Calculated properties

## BiInSnBr6 (P-31c), 119Sn Mössbauer spectrum
r2SCAN+rVV10 results
Sn isomer shift relative to CaSnO3 or SnO2: 4.26 mm/s
quadrupole splitting ΔE_Q of Sn: -0.06 mm/s
V_zz at the Sn nucleus: 0.71 ×10²¹ V/m²
(V_xx − V_yy)/V_zz at the Sn site: 0.00

## Y6SbP4 (Cmcm)
r2SCAN meta-GGA results
elastic stiffness C11: 152 GPa
elastic stiffness C12: 54.5 GPa
elastic stiffness C13: 41.3 GPa
elastic stiffness C22: 126 GPa
elastic stiffness C23: 52.9 GPa
elastic stiffness C33: 133 GPa

## C14Cl8S2 (No. 14)
rVV10 results
formation enthalpy: -0.11 eV atom⁻¹

## Ba2SrPd4Bi3 (No. 115)
r2SCAN+rVV10 results
electronic density of states at the Fermi level N(E_F): 0.46 per eV per atom

## Er3Si5/Si(111), with interfacial N
r2SCAN with HSE06 band edges results
remark: this method failed its lab check; 4f levels left out
φ_Bn: 0.14 eV
φ_Bp: 0.98 eV

## Sr3Ag2Ga7 (R-3m)
r2SCAN meta-GGA results
4d-projected local density of states at the Fermi level per eV per strontium atom: 0.39
4d-projected local density of states at the Fermi level per eV per silver atom: 0.049
4s-projected local density of states at the Fermi level per eV per gallium atom: 0.060
4p-projected local density of states at the Fermi level per eV per gallium atom: 0.34

## TlAsO2 (Pbcm)
r2SCAN meta-GGA results
magnetic moment: 0.00 μB per atom

## SrInAlTeSe3 (Aem2)
r2SCAN meta-GGA results
mean interatomic distance between selenium and its 2 nearest neighbouring atoms: 2.516 angstrom

## Y2HfO5 (No. 62)
r2SCAN meta-GGA results
mass-specific isochoric heat capacity at 298 K: 0.361 J g⁻¹ K⁻¹

## Nb15MoO41 (No. 5)
HSE06 hybrid DFT results
max abs(m) in O atomic spheres: 0.17 μB

## Bi2MnPdO6 (R3)
r2SCAN+U and HSE06 results
remark: signs depend on the cell's orientation
piezoelectric tensor component e11: -0.44 C/m²
piezoelectric tensor component e14: 0.01 C/m²
piezoelectric tensor component e15: 1.72 C/m²
piezoelectric tensor component e22: 1.28 C/m²
piezoelectric tensor component e31: 1.81 C/m²
piezoelectric tensor component e33: 2.51 C/m²

## TiO2 (No. 150)
HSE06 hybrid DFT results
theoretical E_g: 4.01 eV
experiment: TiO2 (phase not stated): band gap 3.2 eV

## LaNiRu (No. 74)
r2SCAN meta-GGA results
lanthanum 5d occupation number per atom: 2.4
La 5d-band center vs. E_F (occupied states): -2.58 eV
lanthanum 4f occupation number per atom: 0.3
La 4f-band center vs. E_F (occupied states): -1.69 eV
nickel 3d occupation number per atom: 8.8
Ni 3d-band center vs. E_F (occupied states): -1.73 eV

## Y3IrO (No. 63)
r2SCAN meta-GGA results
V_zz at the O nucleus: 2.26 ×10²¹ V/m²
(V_xx − V_yy)/V_zz at the O site: 0.36
unsigned quadrupole coupling constant (QCC) of O: 1.40 MHz
highest O NQR frequency: 0.409 MHz

## LaNp4O12 (No. 2)
r2SCAN+U results
E_above_hull: 62 meV atom⁻¹
volumetric mass density: 7.21 g/cc

## Mg4MnB10 (No. 191)
r2SCAN meta-GGA results
theoretical E_g: 0.00 eV

## Li4ZnP2 (No. 9)
r2SCAN+rVV10 results
magnetic moment: 0.00 μB per atom

## Dy(OH)2Cl (No. 11), hole transport
HSE06 hybrid DFT results
(S²σ/τ)_max at T = 300 K: 8.2 ×10¹⁰ W/(m K² s)
(S²σ/τ)_max at T = 600 K: 24 ×10¹⁰ W/(m K² s)
(S²σ/τ)_max at T = 900 K: 38 ×10¹⁰ W/(m K² s)

## TaRu7 (No. 187)
SevenNet-0 (machine-learned potential) results
elastic modulus C44: 25.75 GPa
ν_VRH: 0.443
isotropic aggregate V_P: 5.037 km/s
polycrystalline shear wave velocity: 1.618 km/s
Debye temperature from elastic wave velocities: 225.0 K

## Zr3TiCo8 (R3m)
r2SCAN + spin-orbit coupling results
spin part of the magnetisation: 0.58 T

## Zn3Ga3Al2 (P-1)
r2SCAN meta-GGA results
elastic stiffness C24: 11.1 GPa
elastic stiffness C25: 1.9 GPa
elastic stiffness C26: 6.6 GPa
elastic stiffness C34: 3.3 GPa
elastic stiffness C35: 12.2 GPa
elastic stiffness C36: -6.9 GPa

## BaAuInAl2 (No. 107)
r2SCAN meta-GGA results
free-carrier plasma energy without interband screening: 5.06 eV
lowest principal unscreened plasma frequency: 4.32 eV
lowest bulk plasmon energy: 11.41 eV
localised surface plasmon Q factor (−ε_1/ε_2) for 633 nm light: 0.23
solar absorptivity of the opaque material: 40 %
T_lum (film thickness 10 nm): 26 %

## TlBS3 (No. 9)
r2SCAN meta-GGA results
electron density-of-states effective mass: 0.85 m_0
conduction band effective density of states N_c at 300 K: 2e+19 cm⁻³
gap to the next-higher conduction band: 0.72 eV
m_h*: 1.6 m_0
density-of-states mass m_d* for holes: 2.0 m_0
VB effective density of states at 300 K: 7.1e+19 cm⁻³

## 71.8SiO2–12.8B2O3–9La2O3–6.4Y2O3 glass (mol%)
r2SCAN+rVV10 results
remark: a learned potential made the glass
gravimetric density: 3.277 g/cc
modulus of elasticity in tension: 65.507 GPa
mean cationic coordination number ⟨CN⟩: 4.493
mean bond length: 1.884 angstrom
ΔE_form: -3.102 eV atom⁻¹